Simulation summary

IrNiCuAl₃ [No. 99] was studied in r²SCAN, where its conventional cell volume equals 76.11 Å³ and its number of formula units Z equals 1.

Within r²SCAN+rVV10, Rb₂CoCrS₄ [No. 12] is found to have a conventional cell volume of 821.8 Å³ and a number of formula units Z of 4.

Na₂CdS₂ [No. 60] was studied in r²SCAN+rVV10, where its conventional cell volume (20 atoms) equals 468.2 Å³.

Within PBEsol, lead metatantalate (PbTa₂O₆) [No. 62] is found to have a conventional cell volume (Z = 4) of 478.8 Å³ and a volume per atom of 13.30 Å³.

Within HSE06+D3, B3AsP2 [Cmc21] is found to have a conventional cell volume of 284.6 Å³, a number of atoms in the cell of 24 and a volume per atom of 11.86 Å³.

ZrVSb [No. 139] was studied in PBEsol, where its conventional cell volume (Z = 4) equals 227.6 Å³.

SrCaPt₆O₈ [No. 200] was studied in PBE, where its conventional cell volume (16 atoms) equals 204.0 Å³.

Within r²SCAN+rVV10, MoNi₂ [No. 15] is found to have a conventional cell volume of 143.4 Å³ and a number of atoms in the cell of 12.